First-principles data

According to rev-vdW-DF2, a freestanding sheet of SnSi2C3 (Imm2, No. 44) (2-layer) (remark: doubtful) has a cleavage energy of 0.35 J m-2. At the PBE+D3(BJ) level, a freestanding sheet of ordered TiSTe0.25Se0.75 (P3m1, No. 156) (3-layer) shows a cleavage energy of 0.56 J m-2.